compound	symmetry	system	theory	result
PdSrAs	Cmcm, #63	-	r2SCAN	lattice constant a 4.290 Å; lattice constant b 7.400 Å; lattice constant c 8.968 Å; density 6.275 g/cm³; mean distance to the nearest neighbour 2.758 Å; mean distance from As to its 3 nearest neighbours 2.472 Å
Ni2MnFe	Pmmm	-	MACE-MPA-0 (machine-learned potential)	formation energy -0.05 eV/atom
Au₅Pd₆Mg	Immm, #71	-	r2SCAN	colour CIELAB (L*) 80; colour CIELAB (a*) 2; colour CIELAB (b*) 4; colour CIELAB (C*) 4
GaIn₇O₁₂	C2/c, #15	at 300 K	r2SCAN	frequency below which heat is carried (50%) 56 cm-1; frequency below which heat is carried (90%) 122 cm-1